Computed values

Task: estimate the vdW-DF3-opt2 result for Ti2Nb3Se6 in #193.
Answer: unit cell volume (Z = 2) 407.4 Å³

Q: What does r2SCAN+U give for NiRuCl6 in #148?
A: The unit cell volume (hexagonal axes, 24 atoms) is 497.0 Å³ and the volume per atom is 20.71 Å³.

Q: What does PET-OMat-S+D3(BJ) (machine-learned potential) give for ZrSHBr in #8?
A: The unit cell volume (Z = 2) is 140.1 Å³.

Task: estimate the LDA result for Ge9Sn in R3m.
Answer: unit cell volume (hexagonal axes, 30 atoms) 701.5 Å³

Task: estimate the r2SCAN result for TiNbCo in #63.
Answer: conventional cell volume (Z = 4) 182.6 Å³

Task: estimate the MACE-MPA-0 (machine-learned potential) result for Be3Mg3S5Te in #156.
Answer: volume of the conventional unit cell 241.9 Å³ and number of formula units Z 1

Task: estimate the r2SCAN result for Zr4AgIn in Cmmm.
Answer: cell volume (12 atoms) 261.7 Å³

Task: estimate the r2SCAN result for Lu3Ru in Pnma.
Answer: cell volume V (Z = 4) 387.8 Å³

Task: estimate the r2SCAN result for Ca3WInAs5 in #1.
Answer: unit cell volume (20 atoms) 540.4 Å³ and volume per atom 27.02 Å³

Q: What does HSE03+SOC give for Pt2SnSi2 in #194?
A: The unit cell volume is 174.9 Å³ and the number of atoms in the cell is 10.

Q: What does PBEsol give for Ni3P in #182?
A: The volume of the conventional unit cell is 95.19 Å³ and the number of atoms in the cell is 8.

Q: What does r2SCAN+rVV10 give for K3SmAc2S6 in #12?
A: The conventional cell volume is 704.6 Å³ and the number of atoms in the cell is 24.

Q: What does r2SCAN give for Fe2Al9 in #14?
A: The unit-cell volume (Z = 2) is 328.6 Å³ and the volume per atom is 14.94 Å³.

Task: estimate the r2SCAN result for Dion–Jacobson RbLaNb2O7 in #123.
Answer: volume of the unit cell 168.5 Å³ and number of formula units Z 1

Q: What does HSE06+D3 give for AsAt3 in R-3?
A: The volume of the conventional unit cell (hexagonal axes) is 1028 Å³, the number of formula units Z is 6 and the volume per atom is 42.83 Å³.

Task: estimate the r2SCAN result for Th2Zr3B10 in P6/mmm.
Answer: unit cell volume 172.9 Å³ and number of atoms in the cell 15

Task: estimate the PBE result for La6Cr6P17 in #42.
Answer: conventional cell volume (116 atoms) 2297 Å³ and volume per atom 19.80 Å³

Task: estimate the r2SCAN+D3(BJ) result for Al2H2FBr3 in #156.
Answer: unit-cell volume 122.7 Å³, number of atoms in the cell 8 and volume per atom 15.33 Å³

Task: estimate the PET-OMAD-S (machine-learned potential) result for Cs2NaSbF6 in Fm-3m.
Answer: unit-cell volume (Z = 4) 748.2 Å³

Task: estimate the r2SCAN result for AgIn3 in #166.
Answer: unit-cell volume (hexagonal axes, 12 atoms) 283.6 Å³

Q: What does r2SCAN give for NbS in #63?
A: The volume of the conventional unit cell (Z = 4) is 124.8 Å³ and the volume per atom is 15.60 Å³.

Task: estimate the HSE06 result for scheelite-type BaMoO4 in I41/a.
Answer: unit-cell volume 404.6 Å³ and number of formula units Z 4

Q: What does r2SCAN give for La4OsCI2 in P-3m1?
A: The conventional cell volume is 238.6 Å³, the number of atoms in the cell is 8 and the volume per atom is 29.83 Å³.

Q: What does PET-MAD-S 1.6 (machine-learned potential) give for La2Sn in #194?
A: The cell volume is 189.2 Å³ and the number of atoms in the cell is 6.